DFT results

crystal, symmetry, theory, remark, result
Cs4Mn3(AsF6)F9, #11, r2SCAN+U, -, volume of the conventional unit cell (46 atoms) 843.2 Å³; volume per atom 18.33 Å³
Tl2Ga2SbBi3, #6, optB88-vdW, doubtful: it relaxed to a cell whose proportions differ from the given one's by over 8%, volume of the conventional unit cell 254.7 Å³; number of formula units Z 1; volume per atom 31.83 Å³
Ti8Cr4InSn3, #215, DFT (r2SCAN), -, unit-cell volume (Z = 1) 277.6 Å³
Ta2HfSnSe8, C2/m, rVV10, -, volume of the conventional unit cell 612.2 Å³; number of formula units Z 2; volume per atom 25.51 Å³
Ti2Co2Cd, #127, DFT (PBE), -, unit cell volume (10 atoms) 146.3 Å³; volume per atom 14.63 Å³
La2GeTe4, #9, r2SCAN+rVV10, -, conventional cell volume 1796 Å³; number of atoms in the cell 56; volume per atom 32.07 Å³
PtSn3S5Se3, #6, MACE-MPA-0+D3(BJ) (machine-learned potential), -, cell volume (Z = 1) 269.9 Å³
RbCu2VS4, #40, RPBE, -, volume of the unit cell (32 atoms) 831.0 Å³
strontiofluorite (strontium fluoride), -, DFT (r2SCAN), -, cell volume V 194.8 Å³; number of formula units Z 4; volume per atom 16.23 Å³
YZrNi2Si2, #31, DFT (r2SCAN), -, volume of the conventional unit cell (12 atoms) 190.8 Å³
ordered Rb0.5Na0.5Mg0.75Cd0.25Bi, #42, DFT (PBEsol), -, volume of the conventional unit cell (48 atoms) 1581 Å³
BaSrSc2Te6, Cm, DFT (PBEsol), -, unit cell volume 712.7 Å³; number of formula units Z 2; volume per atom 35.63 Å³
SrLaON, #109, r2SCAN+rVV10, -, unit cell volume 286.7 Å³; number of formula units Z 4
Rb2AgRhF6, Fm-3m, DFT (PBEsol), -, unit cell volume 641.5 Å³; number of atoms in the cell 40
Ti2VC2Si, #186, PET-OMAD-S (machine-learned potential), -, conventional cell volume 134.5 Å³; number of atoms in the cell 12
Lu2N, #187, DFT (r2SCAN), -, unit cell volume (Z = 6) 330.5 Å³